Calculated properties

Within DFT-r2SCAN, Y8Sn5Bi (I-4) is found to have a total magnetic moment per atom of 0.06 μB per atom.
Within vdW-DF-cx, double perovskite calcium orthotellurate is found to have a total magnetic moment per atom of 0.00 μB per atom.